Computed values

ZnP2 in Pna21, (100) surface, ending in Zn over P, from the bulk band edges by r2SCAN -> surface ionisation energy 5.2 eV